DFT results

r²SCAN gives Ca2SF2 in P-3m1 (remark: without LO-TO splitting) a maximum zone-center phonon frequency (no LO-TO splitting) of 330 cm-1.
PET-OMAD-S (machine-learned potential) predicts that InGa3P3Bi in R3m (remark: without LO-TO splitting) has a maximum zone-center phonon frequency (no LO-TO splitting) of 351 cm-1.
SevenNet-l3i5 (machine-learned potential) gives SnGe5 in P3m1 (at 1.5 GPa) (remark: without LO-TO splitting) a maximum zone-center phonon frequency (no LO-TO splitting) of 236 cm-1.
PBEsol gives WO3 in Pbcn (at 12 GPa) (remark: without LO-TO splitting) a maximum zone-center phonon frequency (no LO-TO splitting) of 1081 cm-1.
MACE-MPA-0 (machine-learned potential) gives Cd4S3Se in I4/mmm (+2% uniaxial strain along [100], other dimensions held) (remark: without LO-TO splitting) a maximum zone-center phonon frequency (no LO-TO splitting) of 229 cm-1.
HISS gives Ti2Li in I4/mmm (on the lattice of Ti2Ag) (remark: without LO-TO splitting) a maximum zone-center phonon frequency (no LO-TO splitting) of 421 cm-1.
PBEsol gives AgLuMg2 in F-43m (remark: without LO-TO splitting) a maximum zone-center phonon frequency (no LO-TO splitting) of 255 cm-1.
PET-OMAD-S (machine-learned potential) predicts that Pt4Si3Ge in R3m (remark: without LO-TO splitting) has a maximum zone-center phonon frequency (no LO-TO splitting) of 332 cm-1.
PBEsol predicts that CaSr3S4 in P4/mmm (remark: without LO-TO splitting) has a maximum zone-center phonon frequency (no LO-TO splitting) of 278 cm-1.
MACE-MPA-0 (machine-learned potential) gives BiY2C2 in I4/mmm (remark: without LO-TO splitting) a maximum zone-center phonon frequency (no LO-TO splitting) of 508 cm-1.
r2SCAN+U gives VSnF4 in C2/c (remark: has imaginary modes; without LO-TO splitting) a maximum zone-center phonon frequency (no LO-TO splitting) of 426 cm-1.
LDA predicts that CoVSi in F-43m (+0.8% biaxial strain in the (001) plane) (remark: without LO-TO splitting) has a maximum zone-center phonon frequency (no LO-TO splitting) of 380 cm-1.
PET-OMat-S (machine-learned potential) gives TlNaK2I4 in P2/m (remark: without LO-TO splitting) a maximum zone-center phonon frequency (no LO-TO splitting) of 121 cm-1.
r²SCAN predicts that Co3Si in P63/mmc (+3% biaxial strain in the (10-10) plane) (remark: without LO-TO splitting) has a maximum zone-center phonon frequency (no LO-TO splitting) of 357 cm-1.
PBEsol predicts that Mg2Y2CuAu3 in I4mm (remark: without LO-TO splitting) has a maximum zone-center phonon frequency (no LO-TO splitting) of 243 cm-1.
HSE06 gives SnCaAs2O8 in C2/m (remark: without LO-TO splitting) a maximum zone-center phonon frequency (no LO-TO splitting) of 968 cm-1.